F-43m ZnTe(100) on Amm2 BaTiO3(100) | r²SCAN+rVV10 | ideal work of separation (W_sep): 0.65 J/m^2 | closest atomic contact across the interface: 2.06 angstrom | interface dipole Δ: 0.93 eV
F-43m SiGe(110) on P-4m2 AlInP2(100) [zincblende (110)] | r²SCAN+rVV10 | ideal work of adhesion: 2.46 J/m^2 | minimum atom–atom separation across the interface: 2.29 angstrom | interface dipole Δ: 0.30 eV
Pm-3m ZrIr3(100) on Pnma Pt3Ge2(001) | r²SCAN+rVV10 | ideal work of separation (W_sep): 3.89 J/m^2 | closest atomic contact across the interface: 2.35 angstrom | contact potential across the interface: -0.144 eV
tetragonal AlInP2(100) [zincblende (110)] with a tetragonal CuInS2(110) overlayer | r²SCAN+rVV10 | ideal work of adhesion: 1.73 J/m^2 | minimum atom–atom separation across the interface: 2.27 angstrom | interface dipole Δ: -0.12 eV
tetragonal AlInAs2(100) [zincblende (110)] with a cubic GaAs(110) overlayer, coincidence cell 3 | r²SCAN+rVV10 | ideal work of adhesion: 1.01 J/m^2 | minimum atom–atom separation across the interface: 2.46 angstrom | interface dipole Δ: 0.03 eV
olivine-type BeAl2O4(100) with a hexagonal VB2(10-11) overlayer | r²SCAN+rVV10 (remark: this method failed a lab check: work of separation) | ideal work of separation (W_sep): 1.45 J/m^2
rhombohedral RhF3(01-12) with an orthorhombic ZnSiN2(010) overlayer | r²SCAN+rVV10 | ideal work of separation (W_sep): 2.46 J/m^2 | closest atomic contact across the interface: 1.71 angstrom | interface dipole Δ: -1.34 eV
rock salt-structured MgO(110)–In(101) interface | r²SCAN+rVV10 (remark: this method failed a lab check: a work of adhesion's change between two substrates) | separation work: 1.17 J/m^2 | adhesion energy W_ad (capped at twice the metal's surface energy): 1.03 J/m^2 | Young–Dupré contact angle: 0 °